First-principles data

We ran r2SCAN on Ba₃Sn₄Ge₂ (space group C2/m, No. 12) and found that its unit cell volume is 598.9 Å³ and its number of atoms in the cell is 18.
We ran PBEsol on SnSi4C3Ge2 (space group I-4m2) and found that its unit-cell volume is 303.3 Å³, its number of formula units Z is 2 and its volume per atom is 15.16 Å³.
When Ti6ZnAl3 (space group P21/m) is calculated with r2SCAN, the unit-cell volume (20 atoms) is 325.8 Å³.
We ran r2SCAN+rVV10 on Nb₂WTe₆ (space group C2/m, No. 12) and found that its cell volume (18 atoms) is 483.5 Å³.
We ran HSE06 on BaPb₃Se₄ (space group P4/mmm, No. 123) and found that its unit-cell volume (Z = 1) is 249.5 Å³ and its volume per atom is 31.19 Å³.
We ran rev-vdW-DF2 on La₂CBr₂ (space group R-3m, No. 166) and found that its unit-cell volume (hexagonal axes, 15 atoms) is 419.7 Å³.
When MoW3 (space group Ama2) is calculated with r2SCAN, the cell volume (16 atoms) is 258.2 Å³.
When Fe₃Pu(BO₃)₄ (space group C2, No. 5) is calculated with r2SCAN+U, the unit-cell volume is 407.2 Å³ and the number of formula units Z is 2.
When MgPb₃O₄ (space group P-43m, No. 215) is calculated with PBEsol+D3, the cell volume (8 atoms) is 152.6 Å³.
When Ni3Ga (space group Pm-3m) is calculated with LAK, the volume of the unit cell is 46.70 Å³, the number of atoms in the cell is 4 and the volume per atom is 11.67 Å³.
When β-brass (CuZn) (space group Pm-3m) is calculated with PET-OMAD-S (machine-learned potential), the cell volume is 24.62 Å³ and the number of atoms in the cell is 2.
We ran LDA on Na2SiO3 (space group Cmc21) and found that its unit-cell volume (24 atoms) is 295.3 Å³.
When K₄I₃F (space group Pm-3m, No. 221) is calculated with PBE+D3(BJ), the volume of the unit cell (Z = 1) is 314.2 Å³.
We ran PET-OMat-S (machine-learned potential) on Ge₇Sn₅ (space group R3, No. 146) and found that its volume of the conventional unit cell (hexagonal axes, Z = 3) is 1043 Å³.
We ran r2SCAN+rVV10 on GeB₃₁P₃₂ (space group P-43m, No. 215) and found that its unit cell volume is 757.1 Å³, its number of formula units Z is 1 and its volume per atom is 11.83 Å³.
We ran r2SCAN+D4 on AgI (space group F-43m) and found that its volume of the conventional unit cell (Z = 4) is 279.7 Å³ and its volume per atom is 34.96 Å³.